When an orthorhombic YScAg4(100) slab (space group Cmmm) (7.6 Å slab) is calculated with rev-vdW-DF2, the work function is 3.92 eV.